First-principles data

Task: estimate the r2SCAN meta-GGA result for Zr2TiNi3PdAs4 (No. 6).
Answer: mean Bader charge (Zr) 1.64 e, mean Bader charge (Ti) 1.42 e, mean Bader charge (Ni) -0.20 e, mean Bader charge (Pd) -0.46 e and mean Bader charge (As) -0.91 e

Task: estimate the r2SCAN meta-GGA result for SrBiTaO6 (No. 163).
Answer: mean Bader charge (Sr) 1.72 e, mean Bader charge (Bi) 2.62 e, mean Bader charge (Ta) 3.01 e and mean Bader charge (O) -1.22 e

Task: estimate the r²SCAN+U result for MnOF (No. 12).
Answer: mean Bader charge (Mn) 1.93 e, mean Bader charge (O) -1.16 e and mean Bader charge (F) -0.77 e

Task: estimate the r²SCAN+rVV10 result for Tl2MnGeSe4 (I-42m).
Answer: mean Bader charge (Tl) 0.57 e, mean Bader charge (Mn) 1.12 e, mean Bader charge (Ge) 1.01 e and mean Bader charge (Se) -0.81 e

Q: What does r²SCAN+U give for Cr2V4O13 (P21/c)?
A: The mean Bader charge (Cr) is 1.99 e, the mean Bader charge (V) is 2.32 e and the mean Bader charge (O) is -1.02 e.

Q: What does r²SCAN+rVV10 give for cubic Cs3Sb?
A: The mean Bader charge (Cs) is 0.63 e and the mean Bader charge (Sb) is -1.90 e.

Task: estimate the r²SCAN+rVV10 result for C4H6AgN3O3S (No. 2).
Answer: mean Bader charge (Ag) 0.67 e, mean Bader charge (C) 0.21 e, mean Bader charge (O) -0.58 e, mean Bader charge (N) -0.24 e, mean Bader charge (H) 0.09 e and mean Bader charge (S) 0.35 e

Task: estimate the r2SCAN meta-GGA result for Nb6Mo (C2/m).
Answer: mean Bader charge (Nb) 0.12 e and mean Bader charge (Mo) -0.69 e

Task: estimate the r2SCAN meta-GGA result for Y2IrPd3Ge4 (No. 115).
Answer: mean Bader charge (Y) 1.79 e, mean Bader charge (Ir) -1.01 e, mean Bader charge (Pd) -0.86 e and mean Bader charge (Ge) 0.00 e

Task: estimate the r2SCAN meta-GGA result for FrGdO2 (No. 194).
Answer: mean Bader charge (Fr) 0.79 e, mean Bader charge (Gd) 2.10 e and mean Bader charge (O) -1.44 e

Q: What does r²SCAN+rVV10 give for Na3ReCl7 (No. 8)?
A: The mean Bader charge (Na) is 0.89 e, the mean Bader charge (Re) is 1.83 e and the mean Bader charge (Cl) is -0.64 e.

Task: estimate the r2SCAN meta-GGA result for Hf2S (No. 164).
Answer: mean Bader charge (Hf) 0.75 e and mean Bader charge (S) -1.50 e

Task: estimate the r²SCAN+rVV10 result for Sm2(Se2O5)2(SeO3) (No. 14).
Answer: mean Bader charge (Sm) 2.32 e, mean Bader charge (Se) 2.09 e and mean Bader charge (O) -1.16 e

Task: estimate the r²SCAN+rVV10 result for Ba8P3NCl4 (No. 166).
Answer: mean Bader charge (Ba) 1.37 e, mean Bader charge (P) -1.86 e, mean Bader charge (N) -1.90 e and mean Bader charge (Cl) -0.87 e

Q: What does r2SCAN meta-GGA give for DyNiGa2 (Cmcm)?
A: The mean Bader charge (Dy) is 1.51 e, the mean Bader charge (Ni) is -0.84 e and the mean Bader charge (Ga) is -0.34 e.

Task: estimate the r²SCAN+U+rVV10 result for Ni2Ge(BO3)2 (R-3).
Answer: mean Bader charge (Ni) 1.34 e, mean Bader charge (Ge) 1.41 e, mean Bader charge (B) 2.40 e and mean Bader charge (O) -1.48 e

Q: What does r²SCAN+rVV10 give for CsCeScS5 (No. 63)?
A: The mean Bader charge (Cs) is 0.82 e, the mean Bader charge (Ce) is 1.93 e, the mean Bader charge (Sc) is 1.88 e and the mean Bader charge (S) is -0.93 e.

Q: What does r2SCAN meta-GGA give for RaPa(PO4)2 (C2/c)?
A: The mean Bader charge (Ra) is 1.76 e, the mean Bader charge (Pa) is 2.82 e, the mean Bader charge (P) is 3.87 e and the mean Bader charge (O) is -1.54 e.

Task: estimate the r2SCAN meta-GGA result for Ti2Cu2In (P4/mbm).
Answer: mean Bader charge (Ti) 1.29 e, mean Bader charge (Cu) -1.10 e and mean Bader charge (In) -0.39 e

Task: estimate the r²SCAN+U result for Cs2NaCeBr6 (Fm-3m).
Answer: mean Bader charge (Cs) 0.89 e, mean Bader charge (Na) 0.87 e, mean Bader charge (Ce) 1.98 e and mean Bader charge (Br) -0.77 e

Q: What does r2SCAN meta-GGA give for YGa2 (I41/amd)?
A: The mean Bader charge (Y) is 1.65 e and the mean Bader charge (Ga) is -0.82 e.

Task: estimate the r2SCAN meta-GGA result for Ca2Au2In (No. 127).
Answer: mean Bader charge (Ca) 1.41 e, mean Bader charge (Au) -1.27 e and mean Bader charge (In) -0.27 e

Q: What does r2SCAN meta-GGA give for Zr2TiZn2 (No. 65)?
A: The mean Bader charge (Zr) is 0.81 e, the mean Bader charge (Ti) is 0.41 e and the mean Bader charge (Zn) is -1.01 e.

Q: What does r²SCAN+U+rVV10 give for K2NiCl5 (No. 107)?
A: The mean Bader charge (K) is 0.88 e, the mean Bader charge (Ni) is 1.12 e and the mean Bader charge (Cl) is -0.57 e.

Q: What does r2SCAN meta-GGA give for Sc3Pd2Ga (No. 123)?
A: The mean Bader charge (Sc) is 1.55 e, the mean Bader charge (Pd) is -1.63 e and the mean Bader charge (Ga) is -1.37 e.

Q: What does r2SCAN meta-GGA give for CaLuCuSe3 (No. 63)?
A: The mean Bader charge (Ca) is 1.53 e, the mean Bader charge (Lu) is 1.90 e, the mean Bader charge (Cu) is 0.27 e and the mean Bader charge (Se) is -1.24 e.

Q: What does r²SCAN+U+rVV10 give for TlZnCrCl6 (No. 149)?
A: The mean Bader charge (Tl) is 0.80 e, the mean Bader charge (Zn) is 1.23 e, the mean Bader charge (Cr) is 1.67 e and the mean Bader charge (Cl) is -0.62 e.

Task: estimate the r²SCAN+rVV10 result for C18H12N2O4Zn (P-1).
Answer: mean Bader charge (N) -1.32 e, mean Bader charge (H) 0.09 e, mean Bader charge (Zn) 1.39 e, mean Bader charge (C) 0.29 e and mean Bader charge (O) -1.27 e

Q: What does r²SCAN+rVV10 give for Ca2InGaTe5 (No. 36)?
A: The mean Bader charge (Ca) is 1.50 e, the mean Bader charge (In) is 0.90 e, the mean Bader charge (Ga) is 0.67 e and the mean Bader charge (Te) is -0.91 e.

Task: estimate the r²SCAN+U result for BaCo2Si2O7 (No. 15).
Answer: mean Bader charge (Ba) 1.68 e, mean Bader charge (Co) 1.39 e, mean Bader charge (Si) 3.31 e and mean Bader charge (O) -1.58 e

Task: estimate the r2SCAN meta-GGA result for Sm3NpN4 (No. 13).
Answer: mean Bader charge (Sm) 1.76 e, mean Bader charge (Np) 1.99 e and mean Bader charge (N) -1.82 e

Task: estimate the r2SCAN meta-GGA result for Gd3Cu4Ge4 (No. 71).
Answer: mean Bader charge (Gd) 1.53 e, mean Bader charge (Cu) -0.22 e and mean Bader charge (Ge) -0.92 e